Simulation summary

HSE06 with spin–orbit coupling predicts that holes in B₃Ca₄KO₉ [Ama2] (remark: The holes are so heavy that they may hop rather than move in bands, which the calculation assumes) has a Seebeck coefficient at 300 K (doping 1e+18 per cm³) of 687 μV/K, a Seebeck coefficient at 300 K (doping 1e+19 per cm³) of 489 μV/K, a Seebeck coefficient at 300 K (doping 1e+20 per cm³) of 292 μV/K and a Seebeck coefficient at 300 K (doping 1e+21 per cm³) of 102 μV/K.
r²SCAN with spin–orbit coupling predicts that electrons in claudetite (As2O3) [P21/c] has a Seebeck coefficient at 300 K (doping 1e+18 per cm³) of -545 μV/K, a Seebeck coefficient at 300 K (doping 1e+19 per cm³) of -349 μV/K, a Seebeck coefficient at 300 K (doping 1e+20 per cm³) of -165 μV/K and a Seebeck coefficient at 300 K (doping 1e+21 per cm³) of -49 μV/K.
r²SCAN with spin–orbit coupling gives electrons in the conduction band of AgS₃Sn₂Te [R3̄m] (remark: The undoped crystal's own electrons and holes change the coefficient by 10 μV/K or more up to 10¹⁹ per cm³ at 300 K, up to 10²⁰ at 600 K and up to 10²⁰ at 900 K, and the second set's often at heavier doping and lower temperature too. Those values hang on the gap, and on giving electrons and holes the same relaxation time. r2SCAN usually makes a gap too narrow. HSE06 gives these bands a gap of 0.49 eV) a Seebeck coefficient at 300 K (doping 1e+18 per cm³) of -41 μV/K, a Seebeck coefficient at 300 K (doping 1e+19 per cm³) of -272 μV/K, a Seebeck coefficient at 300 K (doping 1e+20 per cm³) of -179 μV/K and a Seebeck coefficient at 300 K (doping 1e+21 per cm³) of -42 μV/K.
r²SCAN with spin–orbit coupling predicts that holes in AlCuGeS₄ [I4̄] has a Seebeck coefficient at 300 K (doping 1e+18 per cm³) of 783 μV/K, a Seebeck coefficient at 300 K (doping 1e+19 per cm³) of 585 μV/K, a Seebeck coefficient at 300 K (doping 1e+20 per cm³) of 387 μV/K and a Seebeck coefficient at 300 K (doping 1e+21 per cm³) of 192 μV/K.
r²SCAN with spin–orbit coupling predicts that electrons in MgB4 [Pnma] (remark: The undoped crystal's own electrons and holes change the coefficient by 10 μV/K or more up to 10¹⁹ per cm³ at 600 K and up to 10¹⁹ at 900 K, and the second set's often at heavier doping and lower temperature too. Those values, of which some even have their sign reversed, hang on the gap, and on giving electrons and holes the same relaxation time. r2SCAN usually makes a gap too narrow. HSE06 gives these bands a gap of 0.67 eV) has a Seebeck coefficient at 300 K (doping 1e+18 per cm³) of -563 μV/K, a Seebeck coefficient at 300 K (doping 1e+19 per cm³) of -366 μV/K, a Seebeck coefficient at 300 K (doping 1e+20 per cm³) of -179 μV/K and a Seebeck coefficient at 300 K (doping 1e+21 per cm³) of -47 μV/K.
HSE06 with spin–orbit coupling predicts that electrons in the conduction band of CsF₆Nb [R3̄] (remark: The electrons are so heavy that they may hop rather than move in bands, which the calculation assumes) has a Seebeck coefficient at 300 K (doping 1e+18 per cm³) of -826 μV/K, a Seebeck coefficient at 300 K (doping 1e+19 per cm³) of -628 μV/K, a Seebeck coefficient at 300 K (doping 1e+20 per cm³) of -430 μV/K and a Seebeck coefficient at 300 K (doping 1e+21 per cm³) of -230 μV/K.
HSE06 with spin–orbit coupling gives holes in BiPd2O4 [P-1] a Seebeck coefficient at 300 K (doping 1e+18 per cm³) of 682 μV/K, a Seebeck coefficient at 300 K (doping 1e+19 per cm³) of 484 μV/K, a Seebeck coefficient at 300 K (doping 1e+20 per cm³) of 288 μV/K and a Seebeck coefficient at 300 K (doping 1e+21 per cm³) of 92 μV/K.
HSE06 with spin–orbit coupling gives holes in O₉P₂Ti₂ [P1̄] (remark: The holes are so heavy that they may hop rather than move in bands, which the calculation assumes) a Seebeck coefficient at 300 K (doping 1e+18 per cm³) of 716 μV/K, a Seebeck coefficient at 300 K (doping 1e+19 per cm³) of 518 μV/K, a Seebeck coefficient at 300 K (doping 1e+20 per cm³) of 319 μV/K and a Seebeck coefficient at 300 K (doping 1e+21 per cm³) of 113 μV/K.